Calculated properties

We ran r2SCAN meta-GGA on InAl4SbAs4 [R3m] (+0.5% biaxial strain in the (11-20) plane) and found that its computed band gap is 0.98 eV.
When K2PaSe3 [C2/m] (at 300 K) is calculated with r2SCAN+rVV10, the κL along a is 2.4 W m-1 K-1, the LTC along the b-axis is 2.0 W m-1 K-1 and the LTC along the c-axis is 1.4 W m-1 K-1.
When YTiNi [P4/nmm] is calculated with r2SCAN meta-GGA, the free-carrier plasma frequency is 3.32 eV, the √⟨v_F²⟩ is 2.85 ×10⁵ m/s, the ρλ is 13.3 ×10⁻¹⁶ Ω m², the lowest Drude plasma frequency is 3.02 eV, the plasma frequency along the direction where it is highest is 3.46 eV and the product of bulk resistivity and mean free path (ρ0λ) along the optimal axis is 12.4 ×10⁻¹⁶ Ω m².
When Ti8C4O3N [R-3m] is calculated with r2SCAN meta-GGA, the L* (CIELAB colour) is 70, the a* is 11, the CIE 1976 b* coordinate is 17 and the metric chroma C*ab is 20.
We ran r2SCAN meta-GGA on wurtzite AlN [P6_3mc] and found that its linear pressure coefficient of Eg is 42.3 meV/GPa, its computed ∂Eg/∂(ln V) is -8.89 eV, its computed dE_g^dir/d ln V is -8.89 eV and its bulk modulus is 210 GPa. In experiments on it, the pressure slope of the gap is 49 meV/GPa (wurtzite) and the bulk modulus is 210 GPa (wurtzite, 300 K, adiabatic, derived from single-crystal stiffnesses).
When YPd2Al [P63/mmc] is calculated with r2SCAN meta-GGA, the L* (CIELAB colour) is 77, the a* is 16, the CIE 1976 b* coordinate is 20 and the metric chroma C*ab is 26.
We ran r2SCAN meta-GGA on La6Ru2Rh [C2/m] and found that its relative change in magnetic moment per unit volumetric strain, (dM/M)/(dV/V) is 6.04 and its bulk modulus is 18.1 GPa.
When BiPoCl [P3m1] is calculated with r2SCAN+rVV10, the main component Vzz of the EFG tensor at Bi is -0.62 ×10²¹ V/m², the η of the EFG at Bi is 0.00, the modulus of the bismuth nuclear quadrupole coupling e²Qq/h is 6.35 MHz, the highest nuclear quadrupole resonance frequency of bismuth is 1.06 MHz, the main component Vzz of the EFG tensor at Po is 0.23 ×10²¹ V/m² and the η of the EFG at Po is 0.00.